DFT results

| formula | space group | functional | result |
|---|---|---|---|
| Cs2TlScF6 | I4/m, tetragonal | r²SCAN | volume of the conventional unit cell 410.6 Å³; number of formula units Z 2 |
| InGaAsSb | Cm | PBEsol | volume of the conventional unit cell 453.8 Å³; number of formula units Z 4 |
| VSn | I4/mmm, tetragonal | PET-OMAD-S (machine-learned potential) | volume of the conventional unit cell (Z = 4) 150.1 Å³ |
| HfSnO4 | I4_1/amd, tetragonal | PET-OMAD-S+D3(BJ) (machine-learned potential) | volume of the conventional unit cell 304.6 Å³; number of atoms in the cell 24; volume per atom 12.69 Å³ |
| InBPAs | P3m1, trigonal | LDA | volume of the conventional unit cell (Z = 1) 74.39 Å³; volume per atom 18.60 Å³ |
| ReMnB | Fmmm | r²SCAN | volume of the conventional unit cell 261.4 Å³; number of atoms in the cell 24; volume per atom 10.89 Å³ |
| HfWN2 | P-6m2 | PET-OMAD-S (machine-learned potential) | volume of the conventional unit cell (Z = 1) 43.09 Å³ |
| Hf3V2In | Cmmm, orthorhombic | PBEsol | volume of the conventional unit cell (Z = 2) 223.2 Å³ |
| C15H8O2NF3 | Cc, monoclinic | HSE06+D3 | volume of the conventional unit cell (116 atoms) 1220 Å³ |
| Al2N | Pm, monoclinic | r²SCAN | volume of the conventional unit cell (Z = 26) 976.6 Å³; volume per atom 12.52 Å³ |
| bismuth oxytelluride (Bi2O2Te) | I4/mmm, tetragonal | PET-OMat-S (machine-learned potential) | volume of the conventional unit cell 207.8 Å³; number of formula units Z 2; volume per atom 20.78 Å³ |
| Li2HfF6 | P-31m | r²SCAN | volume of the conventional unit cell (9 atoms) 97.65 Å³ |